First-principles data

## Zr4N3 (space group Cmmm), -2.4% biaxial strain in the (001) plane
PET-OMAD-S (machine-learned potential) results
strain-induced change in total energy: 17.68 meV/atom
⟨σ∥⟩ (tension positive): -9.061 GPa

## Ti5Al2Sn (space group I4/mmm)
r²SCAN results
plasma frequency: 2.68 eV
RMS Fermi velocity: 2.55 ×10⁵ m/s
minimum unscreened plasma frequency: 2.15 eV
ħω_p (max): 2.91 eV

## Rh5Ga2As (space group Pbam)
r²SCAN results
remark: metallic, and in good metals electrons carry most of the heat
bulk-to-shear modulus ratio: 2.73
compressional wave velocity: 5.28 km s⁻¹
transverse speed of sound: 2.62 km s⁻¹
mean acoustic wave velocity: 2.94 km s⁻¹
TD: 364 K
κL,min: 1.0 W m-1 K-1

## GeIn2S4 (space group I-4m2)
r²SCAN results
mean atomic volume: 21.6 Å³ per atom

## Sr2MgUO6 (space group P21/c)
GW (G0W0 from r2SCAN) results
Z_VBM: 0.76
QP weight at the CBM: 0.72

## Sc3WFe8 (space group R3m)
r²SCAN results
remark: metallic, and in good metals electrons carry most of the heat
bulk-to-shear modulus ratio: 1.61
compressional wave velocity: 5.76 km s⁻¹
transverse speed of sound: 3.35 km s⁻¹
mean acoustic wave velocity: 3.72 km s⁻¹
TD: 459 K
κL,min: 1.2 W m-1 K-1

## Ti4InBiN2 (space group P-6m2), (11-20) facet, 6.4 Å film
r²SCAN results
E_vac − EF: 3.69 eV

## TaSn2 (space group Fddd)
OFR2 results
heat of formation: -0.03 eV per atom

## BaZnIrO5 (space group C2/c)
r2SCAN shifted to the HSE06 gap results
n(0): 2.79
ion-clamped dielectric constant: 7.77
real part of the complex refractive index at 589 nm: 4.13
optical birefringence (λ → ∞): 0.243
Δn(589 nm): 1.656
direct optical absorption onset E_onset at 1 μm⁻¹: 1.71 eV

## MgScInTe3 (space group Cmcm)
r2SCAN+rVV10 results
energy offset between the first and second valence bands: 0.06 eV

## melt-quenched amorphous Hf0.49Si0.39Zr0.12Ox
r2SCAN+rVV10 results
remark: a learned potential made the glass
density: 5.860 g cm⁻³
Young's modulus: 92.186 GPa
mean cation coordination number: 5.270
mean bond length ⟨d⟩: 1.960 Å
formation energy: -3.377 eV per atom

## TaAgCu2 (space group P4/mmm)
PET-OMat-S (machine-learned potential) results
heat of formation: 0.11 eV per atom

## Au2InSb2 (space group P63/mmc)
PBEsol results
heat of formation: -0.07 eV per atom

## HfO2 (space group Pca21), K_Hf defect
r2SCAN with HSE06 band edges results
emission FWHM at 300 K for electron capture in charge state -2: 0.77 eV

## Sr3Cu2Fe2O5S2 (space group I4/mmm)
GW (G0W0 from r2SCAN) results
Z_VBM: 0.72
QP weight at the CBM: 0.63

## Nb2O5(111) (B-type pentoxide type)–TiN(001) interface
r2SCAN+rVV10 with HSE06 band edges results
n-SBH: 0.40 eV

## KSnAlF6 (space group P1)
SG4 results
CBM effective mass: 0.75 m₀

## YZr2Au4Zn (space group R-3m)
PBEsol results
DOS within ~0.2 eV of EF: 0.700 states/eV per atom

## SrYCu10 (space group Pmmm)
r²SCAN results
interband ε2 at 0.5 eV: 84
interband ε2 at 0.75 eV: 52
interband ε2 at 1 eV: 28
interband ε2 at 1.25 eV: 17
interband ε2 at 1.5 eV: 11
interband ε2 at 2 eV: 9.0

## YPt4Ga6 (space group P-6m2)
r²SCAN results
reflectance at a wavelength of 450 nm: 49 %
reflectance at a wavelength of 550 nm: 63 %
reflectance at a wavelength of 633 nm: 67 %
reflectance at a wavelength of 650 nm: 67 %

## Ta4MoIr3 (space group I4/mmm)
AM05 results
DOS within ~0.2 eV of EF: 0.918 states/eV per atom

## HgCo2S4 (space group Fd-3m)
r²SCAN results
S quadrupolar asymmetry parameter ηQ: 0.00
S quadrupolar coupling constant CQ (absolute value): 5.05 MHz
highest S NQR frequency: 2.52 MHz

## Ba2BiZnO6 (space group Fm-3m)
r²SCAN results
mean atomic volume: 14.3 Å³ per atom

## Bi4FeAl7O18 (space group P2)
r2SCAN+U and HSE06 results
stiffness coefficient c11: 176 GPa
stiffness coefficient c12: 60.7 GPa
stiffness coefficient c13: 84.9 GPa
stiffness coefficient c22: 248 GPa
stiffness coefficient c23: 69.5 GPa
stiffness coefficient c33: 200 GPa

## Mo5S7SeTe2, I_Te defect (site 2 of 2) in a sheet, 25% I
r²SCAN results
remark: doubtful
E_vac − E_CBM: 4.37 eV

## Tl2MnSiSe4 (space group I-42m)
r2SCAN+rVV10 results
heat of formation: -0.65 eV per atom

## In3Ga (space group Pm-3m), on the lattice of Mg3Ga
optPBE-vdW results
DOS within ~0.2 eV of EF: 0.452 states/eV per atom
mean Fermi speed: 11.63 10⁵ m/s

## Ta2SiAs3 (space group P-4m2), (001) surface
RPBE results
adsorption energy of atomic hydrogen at the GGA-RPBE level: 0.211 eV
CO adsorption energy (RPBE): -0.41 eV
DFT-RPBE adsorption energy of atomic hydrogen minus that of CO: 0.62 eV

## Zr4RhIn (space group P4/mmm)
PBEsol results
bulk modulus B0: 121 GPa

## Y2Ga2Al (space group P4/mbm)
r²SCAN results
electric field gradient Vzz at Al: -0.56 ×10²¹ V/m²
Al quadrupolar asymmetry parameter ηQ: 0.00
Al quadrupolar coupling constant CQ (absolute value): 2.00 MHz
highest Al NQR frequency: 0.599 MHz

## F-43m AlAs(100) on C2/m Al2O3(100)
r2SCAN+rVV10 with HSE06 band edges results
valence band offset ΔEv (positive if lower in Al2O3): 3.79 eV
conduction band offset ΔEc (positive if lower in Al2O3): -0.87 eV

## Y3CuGeS7 (space group P63), holes
r2SCAN + SOC results
peak relaxation-time-normalized power factor at 300 K: 6.8 ×10¹⁰ W/(m K² s)
peak relaxation-time-normalized power factor at 600 K: 9.8 ×10¹⁰ W/(m K² s)
peak relaxation-time-normalized power factor at 900 K: 10 ×10¹⁰ W/(m K² s)